Calculated properties

According to r2SCAN meta-GGA, La$_3$Pt$_2$Ag$_2$Ge$_4$ (lanthanum platinum silver germanide) (Immm, no. 71) has a (ρλ)_max (worst transport axis) of 21.6 ×10⁻¹⁶ Ω m².
According to r2SCAN meta-GGA, Sc$_2$Mg$_3$Fe$_2$ intermetallic (Cmmm, no. 65) has an average Bader volume per Sc atom of 13.0 Å³, an average Bader volume per Mg atom of 21.1 Å³ and an average Bader volume per Fe atom of 24.9 Å³.
According to r²SCAN+rVV10, C$_9$H$_7$NO$_4$Zn (C2/c, no. 15) has a one-dimensional r.m.s. amplitude of vibration of nitrogen atoms at 298 K of 0.099 Å, a one-dimensional r.m.s. amplitude of vibration of hydrogen atoms at 298 K of 0.201 Å, a one-dimensional r.m.s. amplitude of vibration of zinc atoms at 298 K of 0.107 Å, a one-dimensional r.m.s. amplitude of vibration of carbon atoms at 298 K of 0.108 Å and a one-dimensional r.m.s. amplitude of vibration of oxygen atoms at 298 K of 0.120 Å.
At the r2SCAN meta-GGA level, Nb$_4$GaC$_2$ (niobium gallium carbide) (Cmcm, no. 63) shows a volume per atom of 13.9 Å³/atom.
According to r²SCAN+rVV10 with HSE06 band edges, magnesium replacing scandium (MgSc) in Sc$_2$CF$_2$ (P$\bar{3}$m1, no. 164) (in the growth limit that most favours this defect) (remark: further charges may be stable) has a defect formation energy E^f for a mid-gap Fermi level of 1.70 eV.
According to r²SCAN+rVV10, pyrite-type zinc diselenide (Pa$\bar{3}$, no. 205) has a modulus of rigidity of 33 GPa and an elastic modulus of 86 GPa.
According to r²SCAN+U, Ce$_6$AmO$_{12}$ (cerium americium oxide) (R$\bar{3}$, no. 148) has a site-projected magnetic moment of Ce of 0.55 μ_B and a site-projected magnetic moment of Am of 5.13 μ_B.
According to r²SCAN+U, Mn$_4$(P$_4$O$_{13}$)(PO$_4$)(P$_2$O$_7$) (P$\bar{1}$, no. 2) has a P–O nearest-neighbor distance of 1.47 Å and a Mn–O nearest-neighbor distance of 1.83 Å.